Computed values

[DFT (r2SCAN)] RuPr3O7 (Amm2): max. spin moment in a sphere (excl. 4f moments) = 1.53 Bohr magnetons, energy change from the most favourable altermagnetic order to the most favourable competing order = -6.8 meV per magnetic atom
[r2SCAN+U] DyCu(TeO3)2Cl (P21/c): max. spin moment in a sphere (excl. 4f moments) = 0.71 Bohr magnetons, energy change from the most favourable altermagnetic order to the most favourable competing order = -3.3 meV per magnetic atom
[r2SCAN+U] Cu2Nd2Ba4O9 (P-4n2): max. spin moment in a sphere (excl. 4f moments) = 0.58 Bohr magnetons, energy change from the most favourable altermagnetic order to the most favourable competing order = -108 meV per magnetic atom
[DFT (r2SCAN)] Dy3CoAlS7 (P63): max. spin moment in a sphere (excl. 4f moments) = 2.42 Bohr magnetons, energy change from the most favourable altermagnetic order to the most favourable competing order = -20 meV per magnetic atom
[r2SCAN+U] Cu2Sm2Ba4O9 (P-4n2): max. spin moment in a sphere (excl. 4f moments) = 0.58 Bohr magnetons, energy change from the most favourable altermagnetic order to the most favourable competing order = -113 meV per magnetic atom